Formula & Symmetry & Functional & Result \\
\hline
TlNpSnBr$_{6}$ & P$\bar{3}$1c & r²SCAN+U & average Bader charge of Tl 0.74 e; average Bader charge of Np 1.99 e; average Bader charge of Sn 1.21 e; average Bader charge of Br -0.66 e \\
TiNi$_{15}$Si$_{4}$ & P4/mmm & r2SCAN & average Bader charge of Ti 1.45 e; average Bader charge of Ni -0.21 e; average Bader charge of Si 0.44 e \\
AgSe$_{6}$I$_{2}$ & P$\bar{1}$ & r²SCAN+rVV10 & average Bader charge of Ag 0.41 e; average Bader charge of Se 0.04 e; average Bader charge of I -0.34 e \\
RbNiBr$_{3}$ & P6$_{3}$/mmc & r²SCAN+U+rVV10 & average Bader charge of Rb 0.87 e; average Bader charge of Ni 1.02 e; average Bader charge of Br -0.63 e \\
Y$_{3}$Mg$_{2}$Zn$_{2}$ & C2/m & r2SCAN & average Bader charge of Y 1.20 e; average Bader charge of Mg 0.30 e; average Bader charge of Zn -2.10 e \\
LaNi$_{9}$Zn$_{2}$ & P4/mbm & r2SCAN & average Bader charge of La 1.47 e; average Bader charge of Ni -0.22 e; average Bader charge of Zn 0.26 e \\
Ag$_{4}$AlF$_{7}$ & C2/m & r2SCAN & average Bader charge of Ag 0.77 e; average Bader charge of Al 2.64 e; average Bader charge of F -0.82 e \\
TiPdAuIn & F$\bar{4}$3m & r2SCAN & average Bader charge of Ti 1.49 e; average Bader charge of Pd -0.88 e; average Bader charge of Au -1.15 e; average Bader charge of In 0.54 e \\
Zn$_{5}$Ga$_{2}$Al$_{12}$ & Immm & r2SCAN & average Bader charge of Zn -0.48 e; average Bader charge of Ga -0.85 e; average Bader charge of Al 0.34 e \\
Mn$_{5}$Rh$_{6}$Al & Immm & r2SCAN & average Bader charge of Mn 0.83 e; average Bader charge of Rh -1.01 e; average Bader charge of Al 1.95 e \\
ScPt$_{2}$Zn & I4/mmm & r2SCAN & average Bader charge of Sc 1.67 e; average Bader charge of Pt -1.03 e; average Bader charge of Zn 0.40 e \\
RbCuCdO$_{2}$ & P2/c & r2SCAN & average Bader charge of Rb 0.85 e; average Bader charge of Cu 0.48 e; average Bader charge of Cd 1.06 e; average Bader charge of O -1.19 e \\
Cu$_{2}$O$_{2}$F & C2/c & r2SCAN & average Bader charge of Cu 1.29 e; average Bader charge of O -0.95 e; average Bader charge of F -0.68 e \\
PrCuAl$_{3}$ & I4mm & r2SCAN & average Bader charge of Pr 1.37 e; average Bader charge of Cu -2.33 e; average Bader charge of Al 0.32 e \\
Ta$_{3}$MnFe$_{2}$ & Cmmm & r2SCAN & average Bader charge of Ta 0.79 e; average Bader charge of Mn -0.75 e; average Bader charge of Fe -0.82 e \\
Sc$_{4}$SiCBi & Cmcm & r2SCAN & average Bader charge of Sc 1.55 e; average Bader charge of Si -2.14 e; average Bader charge of C -2.28 e; average Bader charge of Bi -1.78 e \\